Simulation summary

## Sn8PdFe7Cu16Se32 in I-42m, No. 121
r2SCAN meta-GGA results
volume of the unit cell: 2944 Å³
number of formula units Z: 2

## SnCdLiNaS3Se in P1, No. 1
PET-OMat-S+D3(BJ) (machine-learned potential) results
unit cell volume (Z = 1): 199.5 Å³
volume per atom: 24.94 Å³